{"formula": "Sc3AgO (scandium silver oxide)", "sg": "No. 140", "xc": "r2SCAN", "L*": 73, "a* (CIELAB colour)": 4, "b*": 1, "C* value in CIELAB color space": 4}
{"formula": "Ca2Ag2BiSb", "sg": "Pm", "xc": "r2SCAN+rVV10", "V/N [Å3/atom]": 26.4}
{"formula": "Zr4S7Se", "sg": "Cm", "case": "sheet, 2 layers", "xc": "HSE06+D3", "calculated smallest valence-to-conduction band gap at the same k-point [eV]": 1.755}
{"formula": "CrSnSeO4", "sg": "P21", "xc": "r2SCAN+U+rVV10", "ρ [g cm⁻³]": 5.25, "formation energy ΔEcp relative to the most competing phases [meV per atom]": 100, "DOS(EF) [per eV per atom]": 0.01}
{"formula": "SrMg", "sg": "Pmma", "xc": "vdW-DF3-opt2", "mean density of states in a window of roughly ±0.4 eV centred on EF [states/eV per atom]": 0.885}
{"formula": "distorted perovskite strontium hafnium sulfide", "xc": "r2SCAN", "Fröhlich α (electrons)": 1.69, "polaron binding energy for electrons [meV]": 58, "m*_pol (electron) [m₀]": 0.77, "hole–LO-phonon Fröhlich coupling αh": 1.67, "hole polaron binding energy [meV]": 57, "polaron effective mass mp* (holes) [m₀]": 0.77}
{"formula": "RbMgTlF4 (rubidium magnesium thallium fluoride)", "sg": "No. 107", "case": "cell parameters taken from KMgTlF4", "xc": "r2SCAN", "static k value": 11.4}
{"formula": "K2PtS2 (potassium platinum sulfide)", "sg": "No. 36", "xc": "PET-OMAD-S (machine-learned potential)", "formation energy per atom [eV/atom]": -0.96}
{"formula": "Cd3BeS4 (cadmium beryllium sulfide)", "sg": "No. 121", "case": "point defect V_S, at the allowed chemical potentials that minimize its formation energy", "xc": "r2SCAN with HSE06 band edges", "defect formation energy at mid-gap [eV]": 0.98}
{"formula": "calcium monotelluride (CaTe)", "sg": "No. 194", "xc": "r2SCAN+rVV10", "mean Bader atomic volume of calcium [Å³]": 14.8, "mean Bader atomic volume of tellurium [Å³]": 49.8}
{"formula": "α-NaFeO2-type SrHfN2", "xc": "r2SCAN + SOC", "remark": "The undoped crystal's own electrons and holes change the coefficient by 10 μV/K or more up to 10¹⁸ per cm³ at 600 K and up to 10¹⁹ at 900 K, and the second set's often at heavier doping and lower temperature too. Those values, of which some even have their sign reversed, hang on the gap, and on giving electrons and holes the same relaxation time. r2SCAN usually makes a gap too narrow. HSE06 gives these bands a gap of 1.13 eV", "a-axis electrical conductivity per relaxation time σ/τ of the undoped material at 300 K [×10¹⁸ per Ω m s]": 2.2e-05, "a-axis electrical conductivity per relaxation time σ/τ of the undoped material at 600 K [×10¹⁸ per Ω m s]": 0.021, "a-axis electrical conductivity per relaxation time σ/τ of the undoped material at 900 K [×10¹⁸ per Ω m s]": 0.28, "ratio of c-axis electrical conductivity to relaxation time at 300 K without doping [×10¹⁸ per Ω m s]": 1.7e-05, "ratio of c-axis electrical conductivity to relaxation time at 600 K without doping [×10¹⁸ per Ω m s]": 0.017, "ratio of c-axis electrical conductivity to relaxation time at 900 K without doping [×10¹⁸ per Ω m s]": 0.24}
{"formula": "HfCoAl2", "sg": "Cmcm", "xc": "r2SCAN", "formation energy per atom [eV/atom]": -0.52}